Computed values

When B11 TiAu (P4/nmm, #129) is calculated with RPBE, the volume of the conventional unit cell is 70.40 Å³, the number of atoms in the cell is 4 and the volume per atom is 17.60 Å³.
When VNb$_{3}$C$_{2}$N$_{2}$ (P3m1, #156) is calculated with MACE-MPA-0 (machine-learned potential), the volume of the conventional unit cell is 86.55 Å³ and the number of formula units Z is 1.
When ScRu3C (Pm-3m) is calculated with GGA-PBE, the volume of the conventional unit cell is 67.72 Å³ and the number of formula units Z is 1.
When Y$_{5}$SbBi$_{4}$ (Immm, #71) is calculated with MS-PBEl, the volume of the conventional unit cell is 622.7 Å³ and the number of formula units Z is 2.
When CaNiIrGa$_{2}$ (I$\bar{4}$m2, #119) is calculated with r²SCAN, the volume of the conventional unit cell is 173.0 Å³ and the number of formula units Z is 2.
We ran HSE on Bi$_{2}$O$_{3}$ (P$\bar{4}$2$_{1}$c, #114) and found that its volume of the conventional unit cell (Z = 4) is 354.4 Å³ and its volume per atom is 17.72 Å³.
When Ba$_{2}$MoO$_{4}$ (I4/mmm, #139) is calculated with GGA-PBEsol, the volume of the conventional unit cell (Z = 2) is 211.4 Å³.
We ran r²SCAN on LaPd$_{2}$Ge$_{2}$ (I4/mmm, #139) and found that its volume of the conventional unit cell (10 atoms) is 194.6 Å³.
When VTiTaSi$_{3}$ (Imm2, #44) is calculated with PET-OMat-S (machine-learned potential), the volume of the conventional unit cell (Z = 2) is 192.6 Å³ and the volume per atom is 16.05 Å³.
When Lu$_{2}$TiO$_{5}$ (Cmcm, #63) is calculated with r²SCAN, the volume of the conventional unit cell is 443.5 Å³ and the number of atoms in the cell is 32.
We ran GGA-PBEsol on VMnFe (P4/nmm, #129) and found that its volume of the conventional unit cell (Z = 2) is 67.78 Å³.
We ran r²SCAN+D3(BJ) on BeCu2SiS4 (I-4) and found that its volume of the conventional unit cell is 260.5 Å³ and its number of atoms in the cell is 16.
When KVO$_{2}$ (Pbca, #61) is calculated with r²SCAN+U, the volume of the conventional unit cell is 1019 Å³, the number of atoms in the cell is 64 and the volume per atom is 15.92 Å³.
When CdZn$_{3}$SeTe$_{3}$ (R3m, #160) is calculated with r²SCAN, the volume of the conventional unit cell (hexagonal axes) is 686.5 Å³, the number of atoms in the cell is 24 and the volume per atom is 28.61 Å³.
We ran r²SCAN on Co2Pt7 (Fmmm) and found that its volume of the conventional unit cell is 523.2 Å³ and its number of formula units Z is 4.
When LiAg (I41/amd) is calculated with GGA-PBE, the volume of the conventional unit cell (8 atoms) is 131.5 Å³.
When Hf3SnO8 (Amm2) is calculated with PET-MAD-S 1.6+D3(BJ) (machine-learned potential), the volume of the conventional unit cell (Z = 2) is 267.1 Å³.
We ran PET-OMat-S (machine-learned potential) on NbAlCo$_{4}$ (F$\bar{4}$3m, #216) and found that its volume of the conventional unit cell is 292.4 Å³ and its number of atoms in the cell is 24.
When Zr$_{2}$GeAs$_{3}$ (P$\bar{4}$m2, #115) is calculated with r²SCAN, the volume of the conventional unit cell (6 atoms) is 114.3 Å³.
When K$_{2}$SrOsO$_{6}$ (Fm$\bar{3}$m, #225) is calculated with GGA-PBEsol, the volume of the conventional unit cell (Z = 4) is 626.4 Å³ and the volume per atom is 15.66 Å³.
We ran r²SCAN+rVV10 on C$_{5}$H$_{3}$Br$_{2}$Cl$_{2}$HgN (P2$_{1}$/c, #14) and found that its volume of the conventional unit cell (56 atoms) is 950.9 Å³.
When Cd3Zn3STe5 (P3m1) is calculated with PET-OMat-S+D3(BJ) (machine-learned potential), the volume of the conventional unit cell (12 atoms) is 357.2 Å³.
When 2H-MoSe2 (P63/mmc) is calculated with optB86b-vdW, the volume of the conventional unit cell is 123.1 Å³ and the number of atoms in the cell is 6.
We ran vdW-DF on Cu2InAl3 (Fmm2) and found that its volume of the conventional unit cell is 413.9 Å³ and its number of atoms in the cell is 24.
We ran GGA-PBEsol on Mn2AlSi (I4mm) and found that its volume of the conventional unit cell (Z = 2) is 101.0 Å³.
When Ag2SbTe5 (P-1) is calculated with r²SCAN+rVV10, the volume of the conventional unit cell (Z = 1) is 231.0 Å³.
We ran r²SCAN on K$_{3}$LiTh$_{2}$O$_{6}$ (C2/m, #12) and found that its volume of the conventional unit cell (24 atoms) is 416.6 Å³ and its volume per atom is 17.36 Å³.
We ran r²SCAN+rVV10 on BTaC$_{2}$ (P6$_{3}$mc, #186) and found that its volume of the conventional unit cell is 84.62 Å³ and its number of atoms in the cell is 8.
We ran GGA-PBEsol on AuSnInSe$_{3}$ (Cmcm, #63) and found that its volume of the conventional unit cell is 596.7 Å³ and its number of formula units Z is 4.
When NbRuIn$_{2}$Sn$_{3}$ (Cmce, #64) is calculated with r²SCAN, the volume of the conventional unit cell (Z = 8) is 1264 Å³ and the volume per atom is 22.58 Å³.
When Ca$_{2}$IrPdZn (Imm2, #44) is calculated with PET-MAD-S 1.6 (machine-learned potential), the volume of the conventional unit cell (Z = 2) is 205.5 Å³.
We ran r²SCAN on LiBiS$_{2}$ (P3m1, #156) and found that its volume of the conventional unit cell is 94.12 Å³ and its number of atoms in the cell is 4.